formula  space group  method  computed energy band gap [eV]  experiment
PdSe (palladium monoselenide)  P42/mbc  HSEsol  0.94  PdSe (B34, P42/m): band gap = 0.2 eV (polycrystal, thermal gap, n-type)
Cu3(PO4)2  P21/c  r2SCAN+U  1.92  -
MoNS  R-3m  DD-r2SCANH with spin-orbit coupling  1.97  -
Zr2Na4Si3O12  R-3c  HSE06 hybrid DFT  6.10  -